Computed values

HfWO$_5$ (space group Cm) / r²SCAN / volume per atom 14.2 Å³/atom
NbOsB (space group Pbam) / r²SCAN / volume per atom 12.3 Å³/atom
YInS3 (space group P21/m), at 300 K / r2SCAN+rVV10 / lattice heat conductivity 1.7 W/mK / isotope-pure lattice thermal conductivity (LTC) 1.8 W/mK / κ$_{lat}$ (grain size 100 nm) 1.1 W/mK / lattice thermal diffusivity α$_L$ 1.3 mm²/s / constant-volume heat capacity 1.39 MJ/(m³ K) / anharmonic phonon line width in % of frequency (heat-capacity-weighted average) 4.8
Rb$_2$PaF$_6$ (space group P4$_2$/mnm) / r²SCAN / principal component of the electric field gradient at the rubidium site 2.78 ×10²¹ V/m² / η$_Q$(Rb) 0.65 / absolute value of eQV_zz/h at the rubidium nucleus 8.99 MHz / highest Rb NQR frequency 4.80 MHz
CoGe4 (space group P3121) / PBEsol / density of states within about 0.4 eV of the Fermi energy 0.276 states/eV per atom / Voigt–Reuss–Hill shear modulus 58.09 GPa / Young's modulus (Voigt–Reuss–Hill average) 147.7 GPa / second-order elastic constant C$_{11}$ 176.5 GPa / second-order elastic constant C$_{12}$ 74.28 GPa / second-order elastic constant C$_{13}$ 62.91 GPa
SrAg$_2$Ga (space group R-3m), -0.8% [1-100] uniaxial strain / r²SCAN / minimum optical phonon frequency ω$_{min}$ at the Γ point (imaginary modes negative) 43.63 1/cm
Ca$_3$InAs$_3$ (space group Pnma) / r2SCAN+rVV10 / DOS effective mass m$_d$* of the conduction band 0.67 m₀ / effective density of states in the conduction band at 300 K 1.4e+19 cm⁻³ / energy difference between the first and second conduction bands 0.00 eV / hole eff. mass 0.51 m₀ / DOS effective mass m*$_{DOS}$ (holes) 0.82 m₀ / hole effective density of states (Nv) at 300 K 1.9e+19 cm⁻³
Ba$_2$TaN$_3$ (space group Cmcm) / HSE06 / calculated band gap 2.39 eV